First-principles data

## CaSb3 in No. 2
r2SCAN+rVV10 results
net moment: 0.00 μB/formula unit

## Th3NbInSn4 in No. 63
PBEsol results
total magnetic moment: 0.00 μB/formula unit

## MnFe2Al3 in No. 65
LDA results
total spin moment: 0.00 μB/formula unit

## Na2MnN2 in P-3m1
PBEsol results
total spin moment: 2.39 μB per formula unit

## RbCoCrF6 in No. 149
r2SCAN results
remark: another spin order may be lower
total magnetic moment per formula unit: 6.00 μB

## Cu2GeO5 in No. 6
r2SCAN results
remark: the magnetic order is undecided
total spin moment: 0.22 μB/formula unit

## Ba5Ga4Se10 in No. 42
r2SCAN+rVV10 results
magnetic moment: 0.00 μB/formula unit

## BiCu3O4 in Pm-3n
r2SCAN results
magnetic moment per formula unit: 0.00 μB

## RbBiF4 in No. 123
r2SCAN results
magnetic moment: 0.00 μB per formula unit

## Y5Os2O12 in No. 12
r2SCAN results
net magnetic moment: 0.00 μB/formula unit

## Zr4FeAl in P4/mcc
r2SCAN results
total magnetic moment: 0.00 μB per formula unit

## MgPdO3 in No. 12
r2SCAN+rVV10 results
net moment: 0.00 μB/formula unit

## BaPuTi2O6 in P4/mmm
r2SCAN+U results
net moment per formula unit: 6.0 μB

## CsNaO in No. 129
r2SCAN+rVV10 results
total spin moment: 0.00 μB per formula unit

## Hg3(BO3)F in No. 160
r2SCAN+rVV10 results
net moment per formula unit: 0.00 μB

## Pb8Te in No. 166
r2SCAN results
total spin moment: 0.00 μB per formula unit

## Sc2FeOs3 in No. 194
r2SCAN results
magnetic moment: 2.15 μB per formula unit

## Ag2As2O7 in No. 12
r2SCAN results
net moment per formula unit: 0.00 μB

## ScGa24Al7N32 in No. 1
r2SCANh results
magnetic moment per formula unit: 0.00 μB

## Cs6K2AuTl11 in No. 167
r2SCAN results
magnetic moment: 0.00 μB per formula unit

## Ti2NbIn in No. 225
r2SCAN+rVV10 results
total magnetic moment: 0.00 μB/formula unit

## Zr2Ag3 in No. 129
r2SCAN results
magnetic moment: 0.00 μB/formula unit

## BaCeAu4Ge4 in No. 123
r2SCAN results
remark: the magnetic order is undecided
magnetic moment: 0.00 μB/formula unit

## AlVMoO7 in No. 62
r2SCAN results
total spin moment: 0.00 μB/formula unit

## Ti2CuN in No. 194
r2SCAN results
magnetic moment: 0.00 μB per formula unit

## AcCuSb2 in P4/nmm
r2SCAN+rVV10 results
total magnetic moment: 0.00 μB/formula unit

## Sr3Au4Al4 in No. 217
PBEsol results
net moment: 0.00 μB/formula unit

## YGa in No. 221
r2SCAN results
total spin moment per formula unit: 0.00 μB

## Mg4Ni in No. 87
r2SCAN results
total spin moment per formula unit: 0.00 μB

## Sr2RuHgO6 in No. 12
BLYP+U results
remark: another spin order may be lower
total spin moment: 2.00 μB/formula unit

## Ti5NbPt6 in No. 65
r2SCAN results
total magnetic moment: 1.54 μB per formula unit

## FeOF in No. 31
r2SCAN results
magnetic moment: 0.00 μB/formula unit